Simulation summary

Cs2Sb2Th (Ibam) was studied in r2SCAN+rVV10, where its total magnetic moment per formula unit equals 0.00 μB.
Within DFT-r2SCAN, AlIrPt8Zn2 (P4/mmm) is found to have a magnetic moment of 0.00 μB/formula unit.
Within DFT-r2SCAN, Pd2Cu2H (P4/mmm) is found to have a total spin moment of 0.00 μB per formula unit.
Within PBE+D3(BJ), SnTe4V (P3m1) (remark: another spin order may be lower) is found to have a net moment of 1.55 μB/formula unit.
CoMnSb4 (P2/m) was studied in DFT-PBE (remark: another spin order may be lower), where its magnetic moment equals 2.07 μB/formula unit.
Within DFT-r2SCAN, CuFeO2 (Pna21) is found to have a magnetic moment of 0.00 μB/formula unit.
Li2WO4 (lithium tungstate) (Fd-3m) was studied in DFT-HSE06, where its total spin moment equals 0.00 μB/formula unit.
F3InO4Ta2 (P4mm) was studied in DFT-r2SCAN, where its magnetic moment equals 0.00 μB/formula unit.
half-Heusler LiMgSb was studied in DFT-PBE, where its total magnetic moment per formula unit equals 0.00 μB.
Within DFT-PBE, CrN3TiZr (P3m1) (remark: not the ground state) is found to have a total magnetic moment of 2.02 μB per formula unit.
Within optB86b-vdW, Au2Sb3 (R-3m) is found to have a total spin moment per formula unit of 0.00 μB.
CuPt-ordered AlAs2Ga (R3m) was studied in r2SCAN+rVV10, where its total magnetic moment equals 0.00 μB/formula unit.
Within SCAN, CrSSe (P3m1) (remark: another spin order may be lower) is found to have a total magnetic moment of 2.25 μB/formula unit.
As14CrCs18I10O4 (P1) was studied in r2SCAN+rVV10, where its total spin moment equals 0.00 μB/formula unit.
AsNb3S6 (P63/mcm) was studied in DFT-r2SCAN, where its magnetic moment equals 0.00 μB/formula unit.
Cl6VW (P-31m) was studied in r2SCAN+U+rVV10 (remark: the magnetic order is undecided), where its total spin moment equals 0.00 μB per formula unit.
CdCs2H4 (I4/mmm) was studied in r2SCAN+rVV10, where its magnetic moment equals 0.00 μB per formula unit.
Within r2SCAN+rVV10, O4PaY (I41/amd) is found to have a net magnetic moment of 0.00 μB per formula unit.
Within DFT-r2SCAN, Ce2O4Sr (Cc) (remark: the magnetic order is undecided) is found to have a magnetic moment of 2.00 μB/formula unit.
Within DFT-r2SCAN, AsCo4Mn2Sb (R-3m) is found to have a magnetic moment per formula unit of 12.0 μB.
BiRhTe (P213) was studied in r2SCAN+rVV10, where its magnetic moment equals 0.00 μB/formula unit.
Within DFT-r2SCAN, AgAlCa (P-6m2) is found to have a net magnetic moment of 0.00 μB/formula unit.
Ge4LiMn4Zn4 (Imm2) was studied in DFT-r2SCAN (remark: the magnetic order is undecided), where its net magnetic moment equals 0.00 μB per formula unit.
EuMg2Sb2 (P-3m1) was studied in r2SCAN+rVV10 (remark: the magnetic order is undecided), where its total spin moment per formula unit equals 0.00 μB.
BaGeIrO (P4/nmm) was studied in r2SCAN+rVV10, where its total magnetic moment equals 0.00 μB per formula unit.
Within DFT-PBEsol, Co2GeMn2Si (P-6m2) (remark: another spin order may be lower) is found to have a total magnetic moment per formula unit of 5.18 μB.
Fe2Pt (P-3m1) was studied in DFT-PBEsol (remark: another spin order may be lower), where its magnetic moment equals 6.09 μB per formula unit.
PtAl3O6H2 (P-3m1) was studied in DFT-r2SCAN, where its magnetic moment per formula unit equals 0.00 μB.
Se6VW2 (C2/m) was studied in rev-vdW-DF2 (remark: another spin order may be lower), where its magnetic moment per formula unit equals 0.57 μB.
Within r2SCAN+rVV10, F6NO2Os (Cmmm) is found to have a net magnetic moment of 0.00 μB per formula unit.
Ca3CoO6 (C2/m) was studied in DFT-r2SCAN (remark: another spin order may be lower), where its total spin moment per formula unit equals 3.0 μB.
Within PBEsol+SOC, AlBi2MnO6 (R3) (remark: another spin order may be lower) is found to have a net moment of 3.99 μB/formula unit.